Computed values

orthorhombic Co4Ga3Mn (space group Pmmm)
functional: r2SCAN
ρλ figure of merit along the worst transport axis: 42.4 ×10⁻¹⁶ Ω m²
transport spin polarization: 25 %

tetragonal MoPtV2 (space group P4/mmm)
functional: r2SCAN
ρλ figure of merit along the worst transport axis: 11.1 ×10⁻¹⁶ Ω m²
transport spin polarization: -2 %

CaY2Mg5 (space group I4/mmm)
functional: r2SCAN
ρλ figure of merit along the worst transport axis: 22.6 ×10⁻¹⁶ Ω m²

Sr2IrAu3Sn4 (space group P-4m2)
functional: r2SCAN
ρλ figure of merit along the worst transport axis: 48.5 ×10⁻¹⁶ Ω m²